* Nb3Co (space group Fm-3m): HISS atomic volume 15.7 Å^3/atom
* Ba3Sc2H2O5 (space group I4/mmm): r2SCAN (remark: without LO-TO splitting) maximum zone-center phonon frequency (no LO-TO splitting) 829 cm^-1
* ordered NbTe1.25S0.75 (space group Cm): rSCAN (remark: doubtful: it includes the strain energy of another functional's geometry) E_mix (ref. NbTe2 and NbS2, both P-3m1) 1.944 meV atom⁻¹
* amorphous CoCuNbTiZr alloy (atomic ratio Co:Cu:Nb:Ti:Zr = 43:14.2:14.2:14.2:14.2): r2SCAN (remark: a learned potential made the glass) specific heat capacity in the harmonic approximation at 100 K 0.229 J/(g K), specific heat capacity in the harmonic approximation at 150 K 0.292 J/(g K), specific heat capacity in the harmonic approximation at 200 K 0.322 J/(g K), specific heat capacity in the harmonic approximation at 250 K 0.338 J/(g K), specific heat capacity in the harmonic approximation at room temperature 0.347 J/(g K), specific heat capacity in the harmonic approximation at 400 K 0.357 J/(g K)
* Pd5Hf (space group Cmmm): HSE06 lowest optical phonon frequency at Γ (imaginary shown as negative) 105.0 cm^-1
* ordered ZnSe0.8Te0.2 (space group I-4m2), (100)-plane biaxial strain: +2%: r2SCAN (remark: without LO-TO splitting) maximum zone-center phonon frequency (no LO-TO splitting) 229 cm^-1
* Cs3Pm2YS6 (space group C2/m): r2SCAN+rVV10 E(VB) − E(VB−1) 0.00 eV
* Mg5Zn3In3 (space group P1): r2SCAN average partial charge on magnesium by Bader partitioning 1.46 e, average partial charge on zinc by Bader partitioning -1.53 e, average partial charge on indium by Bader partitioning -0.90 e
* KPbPuCl6 (space group P4_2nm): r2SCAN+rVV10 net magnetization 0.56 μB per atom
* La2CoAl8 (space group P4/mmm): r2SCAN ρλ product along the least favorable axis 45.3 ×10⁻¹⁶ Ω m²
* Ba6Mg5In (space group Immm): r2SCAN reflectance at 450 nm 50 %, reflectance at 550 nm 57 %, reflectance at 633 nm 54 %, reflectance at 650 nm 52 %
* Ca4Ni4Si3 (space group Cmcm): r2SCAN ε″ (interband, 3 eV) 8.1, ε″ (interband, 5 eV) 5.3
* boron subarsenide (B6As), point defect V_B, site multiplicity 18, Wyckoff letter h, frac. coords 0.1 0.9 0.38: r2SCAN with HSE06 band edges (remark: further charges may be stable) ZPL (h⁺ capture at q = -1) 2.05 eV, relaxation energy for hole capture in charge state -1 0.27 eV, avg. phonon energy (h⁺ capture at q = -1) 60 meV, S (Huang–Rhys, lower bound) for h⁺ capture at q = -1 4.5, crossing-point barrier for nonradiative multiphonon hole capture by the center in charge state -1 2.97 eV, PL peak position for radiative hole capture by the -1 charge state 1.78 eV
* TiRh2Zn (space group Pmmm): HSE06 lowest optical phonon frequency at Γ (imaginary shown as negative) 140.9 cm^-1
* BaPd5Ag7 (space group Imm2): r2SCAN E_f -0.19 eV/atom
* TiVMoGa (space group F-43m): r2SCAN shear modulus 66.6 GPa, Young's modulus of elasticity 176 GPa, Poisson's ratio 0.32, volumetric mass density 7.39 g/cm³, bulk modulus −V(∂P/∂V) 162 GPa, universal anisotropic index 0.93